Calculated properties

Crystal & Symmetry & Functional & Remark & ΔH$_{mix}$ relative to HfGaAl$_2$ (I4/mmm) and ZrGaAl$_2$ (I4/mmm) [meV per atom] \\
\hline
Hf$_2$ZrGa$_3$Al$_6$ & Fmmm, orthorhombic & MS2 & doubtful: it includes the strain energy of another functional's geometry & 0.84 \\